Calculated properties

Crystal, Space group, System, Theory, Result
trigonal Pt4Ba2Sb2S, "P-3m1, #164", "wavelength: 633, thickness: 10", PBEsol, average C_abs/V of a small sphere in water (λ = 400–700 nm) 22.2 μm² per μm³; average C_abs/V of a small sphere in water (λ = 700–1350 nm) 7.1 μm² per μm³; average interband ε2 from 800 to 2500 nm 20.9
monoclinic NaCs2PO4, "P2_1/m, #11", -, r2SCAN, total magnetic moment per atom 0.00 μ_B/atom
orthorhombic Sn2SCl2, "Pnma, #62", -, r2SCAN, total magnetic moment per atom 0.00 μ_B/atom
trigonal MoNaRbO4, "P3, #143", -, r2SCAN, volume 17.3 Å³ per atom
monoclinic SnSrP2Se6, "Pc, #7", -, r2SCAN+rVV10, E_f -0.72 eV/atom
triclinic AlMn8Ta3, "P1, #1", -, r2SCAN, density 10.16 g/cm^3; cohesive energy 4.51 eV/atom
triclinic Mn3NiZnO8, "P1, #1", -, PBE, maximum local magnetic moment 2.37 μ_B; magnetization 0.62 T; energy advantage of parallel spin alignment over the best alternative arrangement -89 meV per magnetic atom
trigonal Pb2Li7, "P-3m1, #164", -, "r2SCAN, from the Fermi surface", average plasma frequency ωp 3.71 eV